Calculated properties

NbFeMn2O6 in R3 was studied in PBE+U (remark: other calculations of this phase find no net moment), where its total spin moment equals 5.0 μB/formula unit.
Mn2TiO6 in P42/mnm was studied in r²SCAN, where its total spin moment equals 0.00 μB/formula unit.
SnCdEu in P63mc was studied in HSE06, where its total spin moment equals 7.04 μB/formula unit.
CuB5S4 in I-4 was studied in PBE, where its total spin moment equals 0.00 μB/formula unit.
Within PBEsol, Fe4Co6Ni5Pd in P1 (remark: another spin order may be lower) is found to have a total spin moment of 23.36 μB/formula unit.
Nb20Co3Pt6Al in Pm was studied in r²SCAN, where its total spin moment equals 2.14 μB/formula unit.
Within PBEsol, CuAgCo2 in I4/mmm (remark: another spin order may be lower) is found to have a total spin moment of 3.44 μB/formula unit.
Within HSEsol, Cd4CsP3 in P4/mmm is found to have a total spin moment of 0.00 μB/formula unit.
La3CrN5 in I4/mcm was studied in r2SCAN+rVV10, where its total spin moment equals 0.00 μB/formula unit.
InAu2Eu in Cmcm was studied in PBE, where its total spin moment equals 0.00 μB/formula unit.
MnLiPO4 in Pnma was studied in HSE06 (remark: in its own antiferromagnetic order), where its total spin moment equals 0.00 μB/formula unit.
A15 AlNb3 was studied in OFR2, where its total spin moment equals 0.00 μB/formula unit.
Within r²SCAN, ZnNa2GeO4 in P2/m is found to have a total spin moment of 0.00 μB/formula unit.
Within r2SCAN+U, OsScFe2O8 in Cmmm is found to have a total spin moment of 0.00 μB/formula unit.
CuAg2SbO4 in P1 was studied in r2SCAN+rVV10 (remark: the magnetic order is undecided), where its total spin moment equals 0.83 μB/formula unit.
Within r²SCAN, GaPtTi in P63/mmc is found to have a total spin moment of 0.00 μB/formula unit.
Within r2SCAN+U, NpCs3O2Cl4 in C2/c is found to have a total spin moment of 2.0 μB/formula unit.
Pb2RuBaO6 in R-3 was studied in HSE06 (remark: another spin order may be lower), where its total spin moment equals 2.0 μB/formula unit.
Within r2SCAN+rVV10, C32H20Cu2Mo4N4O17 in P-1 is found to have a total spin moment of 2.00 μB/formula unit.
GeV2S4 in Fd-3m was studied in r²SCAN, where its total spin moment equals 0.00 μB/formula unit.
CoFeMn2Y2Ge4 in C222 was studied in LDA (remark: doubtful: the result may owe much to the strain of another method's geometry; another spin order may be lower), where its total spin moment equals 6.24 μB/formula unit.
Within r²SCAN, Ba2Nb5O9 in P4/mmm is found to have a total spin moment of 0.00 μB/formula unit.
BeMg4Si10O25 in Ccc2 was studied in r²SCAN, where its total spin moment equals 0.00 μB/formula unit.
Within PBE, CaAgAs in P4/nmm is found to have a total spin moment of 0.00 μB/formula unit.